First-principles data

Formula & Space group & Theory & Cell volume V [Å³] & Number of atoms in the cell \\
\hline
Sc2S3 & C2/m & LDA & 392.9 & 20 \\